First-principles data

- ZnMnScS4 (space group Imma): DFT-HSE06 computed single-spin-channel band gap 1.74 eV
- Tl2SrTiS4 (space group Pmn2_1): r²SCAN+rVV10 computed bandgap energy 2.09 eV
- NiIr4Ga3 (space group I4/mmm): DFT-r2SCAN normalized volume derivative of the magnetic moment, (V/M)(dM/dV) 0.56, bulk modulus −V(∂P/∂V) 252 GPa
- Mg2CoGe (space group P63/mmc): DFT-r2SCAN bulk modulus 84 GPa